Simulation summary

CsTiBr3 (C2/m, #12); r2SCAN+U+rVV10; Cs root mean square displacement (1D RMSD) at 298 K: 0.182 Å; Ti root mean square displacement (1D RMSD) at 298 K: 0.134 Å; Br root mean square displacement (1D RMSD) at 298 K: 0.152 Å
Zn3CoAl8O16 (P-4m2); r2SCAN+U; Zn root mean square displacement (1D RMSD) at 0 K: 0.038 Å; Co root mean square displacement (1D RMSD) at 0 K: 0.038 Å; Al root mean square displacement (1D RMSD) at 0 K: 0.042 Å; O root mean square displacement (1D RMSD) at 0 K: 0.048 Å
IrAgZn2 (Fm-3m, #225); r²SCAN; density of states at the Fermi level: 0.32 per eV per atom
Pb2In3PaTe6 (C2/m, #12); r2SCAN + SOC; VB spin splitting: 0.00 meV; spin-splitting coefficient α_VB: 0.00 eV Å; conduction-band spin splitting Δ_c: 0.00 meV; conduction-band spin-splitting constant α: 0.00 eV Å
LaScMg2 (P4/mmm, #123); r²SCAN; absolute value of the nuclear quadrupole coupling constant of scandium: 6.88 MHz; highest NQR transition frequency for Sc: 1.47 MHz; electric field gradient (EFG) V_zz at magnesium nuclei: -0.28 ×10²¹ V/m²; EFG asymmetry (Mg): 0.00; absolute value of the nuclear quadrupole coupling constant of magnesium: 1.36 MHz; highest NQR transition frequency for Mg: 0.407 MHz
matlockite-type terbium oxychloride; r²SCAN (remark: 4f levels left out); first-order pressure coefficient of the electronic gap: -58.0 meV/GPa; calculated volume deformation potential of the band gap a_V: 4.63 eV; calculated V(∂E_g^dir/∂V): 4.63 eV; bulk modulus under hydrostatic loading: 79.8 GPa
Pt3Se4Te2, neutral missing Se atom (site 1 of 4) in a sheet, supercell size: 27 atoms, reference: pure elements; r²SCAN; E_form: 2.10 eV
TiSnO4 (Cm, #8), Sb substituting for Sn, crystallographic site 2a located at 0.68, 0, 0.65; r2SCAN with HSE06 band edges; unpaired electron count at charge +1: 0.00; unpaired electron count at charge 0: 1; unpaired electron count at charge -1: 0.00
Na6SrI8 (Fm-3m, #225); r2SCAN+rVV10; formation energy relative to the convex hull: 7 meV/atom; cohesive energy E_c: 2.92 eV atom⁻¹; density ρ: 3.89 g/cm³; DFT+SOC formation energy: -1.544 eV atom⁻¹
FeRh2Ir (I4/mmm, #139); r²SCAN; fractional change in magnetic moment per fractional change in volume: 0.69; bulk modulus under hydrostatic loading: 266 GPa
Co3N (P6322), at 300 K; r²SCAN; phonon frequency below which 50% of the heat is carried for a grain size of 100 nm: 118 1/cm; phonon frequency below which 90% of the heat is carried for a grain size of 100 nm: 212 1/cm
La3Ga2Si2 (C2/m, #12); r²SCAN (remark: metallic, and in good metals electrons carry most of the heat); K/G: 1.53; longitudinal elastic wave velocity (v_l): 4.35 km s⁻¹; transverse elastic wave velocity v_t: 2.57 km s⁻¹; average sound velocity: 2.85 km s⁻¹; Debye temperature θ_D: 291 K; minimum phonon thermal conductivity: 0.62 W/m-K
CaO2 (calcium peroxide) (Pnnm, #58); HSE; calculated minimum direct band gap: 5.65 eV
LaScTe3 (Pnma, #62); r2SCAN+rVV10; K/G: 1.99; longitudinal elastic wave velocity (v_l): 3.76 km s⁻¹; transverse elastic wave velocity v_t: 2.06 km s⁻¹; average sound velocity: 2.30 km s⁻¹; Debye temperature θ_D: 217 K; minimum phonon thermal conductivity: 0.44 W/m-K
La2NiRhO6 (P2_1/c, #14); r2SCAN+U shifted to the HSE06 gap; calculated absorption onset energy minus bandgap: 0.01 eV; photon energy at which the direct absorption coefficient reaches 10 μm⁻¹: 1.68 eV; α at 589 nm (direct transitions only): 19 per μm; theoretical maximum power conversion efficiency of a 0.5 μm thick solar cell from direct absorption: 27.9 %
HgPF6Br (P1, #1); rVV10; electron effective mass: 0.46 m₀